Computed values

Tl3InCl6 (R-3)
functional: HSEsol
unit-cell volume (hexagonal axes, 30 atoms): 935.4 Å³

MnZnF2Cl2 (Cmmm, No. 65)
functional: DFT (PBEsol)
unit-cell volume: 190.5 Å³
number of formula units Z: 2

orthorhombic GdMnO3
functional: BEEF-vdW
unit-cell volume: 242.2 Å³
number of formula units Z: 4
volume per atom: 12.11 Å³

Sr2ScRuO6 (Fm-3m)
functional: mBEEF
remark: not the ground state
unit-cell volume (Z = 4): 517.5 Å³

La2HfRuAs2O2 (P-4m2, No. 115)
functional: DFT (PBEsol)
unit-cell volume: 150.0 Å³
number of formula units Z: 1
volume per atom: 18.75 Å³

GaS (C2/m, No. 12)
functional: MACE-MPA-0+D3(BJ) (machine-learned potential)
unit-cell volume: 176.5 Å³
number of formula units Z: 4

GdCo2Ge2 (I4/mmm, No. 139)
functional: r2SCAN meta-GGA
unit-cell volume: 157.2 Å³
number of atoms in the cell: 10
volume per atom: 15.72 Å³

Zn3Pt2Ga4 (C2/m, No. 12)
functional: DFT (PBEsol)
unit-cell volume (18 atoms): 282.4 Å³
volume per atom: 15.69 Å³

Rb4TiO4 (P-1, No. 2)
functional: r2SCANh
unit-cell volume (Z = 2): 383.6 Å³

Sn2SiGe (Imm2, No. 44)
functional: DFT-LDA
unit-cell volume: 423.4 Å³
number of formula units Z: 4

ZrTe2S6 (C2/m, No. 12)
functional: r2SCAN+D3(BJ)
unit-cell volume (18 atoms): 438.7 Å³
volume per atom: 24.37 Å³

K2AgP (Cmcm)
functional: PET-MAD-S 1.6+D3(BJ) (machine-learned potential)
unit-cell volume: 434.3 Å³
number of atoms in the cell: 16